Hf3ZnC2 (P63/mmc, #194) was studied in r2SCAN+rVV10, where its unit cell volume (12 atoms) equals 179.3 Å³ and its volume per atom equals 14.94 Å³.
Within r2SCAN, BaCaNi4Si2 (P-6m2, #187) is found to have a conventional cell volume of 145.7 Å³, a number of formula units Z of 1 and a volume per atom of 18.21 Å³.
Within optPBE-vdW, Au2ZnGeTe4 (I-4, #82) is found to have a cell volume V (Z = 2) of 503.0 Å³ and a volume per atom of 31.44 Å³.
NaHSe (P21/m) was studied in HSE06, where its unit cell volume (Z = 2) equals 118.1 Å³.
CuAgCr2Sn2Se8 (Imm2, #44) was studied in PET-OMat-S (machine-learned potential), where its unit cell volume equals 656.6 Å³ and its number of atoms in the cell equals 28.
CaLaNiCu (Amm2, #38) was studied in HSEsol, where its unit-cell volume equals 182.6 Å³ and its number of formula units Z equals 2.
Within r2SCAN, TiReRuGa (F-43m) is found to have a unit cell volume (16 atoms) of 228.8 Å³.
Within MACE-MPA-0 (machine-learned potential), HfRh3B (Pm-3m) is found to have a cell volume (Z = 1) of 69.48 Å³.